Calculated properties

Within r²SCAN, GaAlSTeSe in #1 is found to have a mean nearest-neighbour (NN) distance of tellurium for a coordination number of 3 of 2.642 Å.
Within rev-vdW-DF2, W₃S₄TeSe in #44 is found to have a mean nearest-neighbour (NN) distance of tellurium for a coordination number of 3 of 2.712 Å.